DFT-r2SCAN gives LiScPd2 (P4/mmm, tetragonal) a main component Vzz of the EFG tensor at Li of 0.12 ×10²¹ V/m², a (Vxx − Vyy)/Vzz at the Li site of 0.00, a modulus of the lithium nuclear quadrupole coupling e²Qq/h of 0.111 MHz, a max. NQR freq. (Li) of 0.056 MHz, a main component Vzz of the EFG tensor at Sc of 2.25 ×10²¹ V/m² and a (Vxx − Vyy)/Vzz at the Sc site of 0.00.
PBEsol+DMFT predicts that HfVTe4 (P-3m1, trigonal) (1/1 superlattice) has a maximum long-time d-shell magnetic moment in the paramagnetic phase of 1.634 μB, a max. d-shell μ_inst of 2.353 μB and a quasiparticle mass enhancement 1/Z of 2.566.
r²SCAN+D3(BJ)-ATM gives K3TiCl6 (R-3, rhombohedral) a net magnetic moment μ of 0.10 μB per atom.
DFT-r2SCAN predicts that GaN (0001) contacted by ErS has a specific interfacial energy of 0.50 J/m^2.
DFT-HSE06 gives Ti2Pt2NiCuZn2 (P-4m2) a D(E) averaged from about 0.2 eV below to about 0.2 eV above EF of 0.560 states/eV per atom.
DFT-r2SCAN gives LiSr3Pd (Pnma, orthorhombic) a V/N of 37.5 A^3/atom.
DFT-r2SCAN predicts that CaLa3Cu2 (Pmc21, orthorhombic) has an ε″ (interband, 0.5 eV) of 62, an ε″ (interband, 0.75 eV) of 47, an ε″ (interband, 1 eV) of 37, an ε″ (interband, 1.25 eV) of 35, an ε″ (interband, 1.5 eV) of 27 and an ε″ (interband, 2 eV) of 18.
DFT-r2SCAN predicts that Sc5Ge3 (P63/mcm, hexagonal) has a maximum phonon energy of 38 meV.